Calculated properties

compound & space group & method & R(450 nm) [%] & R(550 nm) [%] & R(633 nm) [%] & R(650 nm) [%] \\
\hline
Nb₆RhPd intermetallic & I4/mmm, #139 & r²SCAN & 59 & 69 & 68 & 67 \\
LaY₂Al₆ intermetallic & P6/mmm, #191 & r²SCAN & 56 & 55 & 54 & 54 \\